tetragonal MnAl in P4/nmm by r²SCAN → average Bader volume of Mn 15.2 Å³, average Bader volume of Al 13.2 Å³
monoclinic ordered Zn0.75Hg0.25S0.75Se0.25 in Pm by r²SCAN → formation energy -0.7 eV per atom